{"compound": "FeCuZn", "space_group": "I4mm", "method": "r2SCAN", "principal EFG component V_zz at the Fe site [×10²¹ V/m²]": 6.06, "electric field gradient asymmetry η at the iron nucleus": 0.00, "principal EFG component V_zz at the Cu site [×10²¹ V/m²]": 0.39, "electric field gradient asymmetry η at the copper nucleus": 0.00, "modulus of the copper nuclear quadrupole coupling e²Qq/h [MHz]": 2.05, "position of the highest-frequency peak in the copper NQR spectrum [MHz]": 1.03}
{"compound": "C15 Ni2Lu", "method": "r2SCAN", "unscreened plasma energy of the conduction electrons [eV]": 3.38, "lowest bulk plasmon energy [eV]": 14.38, "−Re(ε)/Im(ε) at a wavelength of 633 nm": 0.18, "solar absorptance of an opaque sample [%]": 38, "visible light transmittance of a 10 nm film [%]": 19, "avg. Im ε_inter for λ from 800 to 2500 nm": 49}
{"compound": "Pt3Cd", "space_group": "Pm-3m", "system": "-0.8% biaxial strain in the (001) plane", "method": "PBEsol", "V/N [Å3/atom]": 15.7}
{"compound": "C6H6AgClO4", "space_group": "Cmcm", "method": "r2SCAN+rVV10", "11 component of the elastic stiffness tensor in Voigt notation [GPa]": 35.1, "12 component of the elastic stiffness tensor in Voigt notation [GPa]": 6.3, "13 component of the elastic stiffness tensor in Voigt notation [GPa]": 21.2, "22 component of the elastic stiffness tensor in Voigt notation [GPa]": 41.6, "23 component of the elastic stiffness tensor in Voigt notation [GPa]": 22.6, "33 component of the elastic stiffness tensor in Voigt notation [GPa]": 40.5}
{"compound": "Sn4CoLi", "space_group": "I4/mcm, tetragonal", "method": "r2SCAN+rVV10", "mass per unit volume [g/cc]": 7.56, "energy relative to competing phases [meV per atom]": 29, "cohesion energy [eV/atom]": 3.50, "density of states at the Fermi energy [per eV per atom]": 0.24}
{"compound": "Cr2Ba3S6", "space_group": "R-3c, rhombohedral", "method": "HSE06", "calculated smallest valence-to-conduction band separation at the same k-point [eV]": 2.18, "calculated band gap in the presence of spin-orbit coupling [eV]": 2.08}
{"compound": "defect chalcopyrite HgGa2S4", "space_group": "I-4", "method": "r2SCAN+SOC", "SO split-off energy [eV]": 0.060, "spin-splitting energy ΔE (VB) [meV]": 0.00, "valence-band spin-splitting coefficient α [eV Å]": 0.14, "conduction band spin-splitting energy [meV]": 0.00, "conduction-band spin-splitting coefficient α [eV Å]": 0.05}
{"compound": "CuAg2Br2Cl", "space_group": "Cmc2_1, orthorhombic", "method": "r2SCAN+rVV10 shifted to the HSE06 gap", "calculated onset energy in excess of the band gap E_g [eV]": 0.20, "direct absorption onset at α = 10 μm⁻¹ [eV]": 3.92, "α_dir(589 nm) [per μm]": 2.6, "theoretical maximum power conversion efficiency of a 0.5 μm thick solar cell from direct absorption [%]": 19.3}